## rhombohedral Bi₂Te₃
rVV10 results
volume of the conventional unit cell (hexagonal axes): 542.0 Å³
number of formula units Z: 3

## TaTiAl₂ [I4/mmm]
DFT (PBE) results
volume of the conventional unit cell: 131.3 Å³
number of atoms in the cell: 8

## PdNbO₄ [P2₁/c]
DFT (r2SCAN) results
volume of the conventional unit cell: 141.0 Å³
number of formula units Z: 2

## GeO₂ [C2/c]
DFT (PBE) results
volume of the conventional unit cell (Z = 8): 397.2 Å³
volume per atom: 16.55 Å³

## TaNb₂N₃ [Amm2]
PET-MAD-S 1.6 (machine-learned potential) results
volume of the conventional unit cell: 130.5 Å³
number of atoms in the cell: 12
volume per atom: 10.88 Å³

## AlLaSn [I4/mmm]
DFT (r2SCAN) results
volume of the conventional unit cell: 321.9 Å³
number of atoms in the cell: 12

## HfTi3Fe2Pd3Sn4 [P42mc]
DFT (r2SCAN) results
volume of the conventional unit cell: 482.8 Å³
number of atoms in the cell: 26
volume per atom: 18.57 Å³

## Sr₄AsBiO [I4mm]
optPBE-vdW results
volume of the conventional unit cell (Z = 2): 425.6 Å³

## Sc₂Si₂O₇ [P4₁2₁2]
DFT (r2SCAN) results
volume of the conventional unit cell (Z = 4): 470.8 Å³

## LaI₃ [P6₃/m]
r²SCAN+rVV10 results
volume of the conventional unit cell (Z = 2): 315.0 Å³
volume per atom: 39.38 Å³

## CaTaNO₂ [I4/mcm]
MACE-MPA-0 (machine-learned potential) results
volume of the conventional unit cell: 252.0 Å³
number of formula units Z: 4

## La2Pd4ZnSn3 [P-4m2]
DFT (r2SCAN) results
volume of the conventional unit cell (10 atoms): 220.3 Å³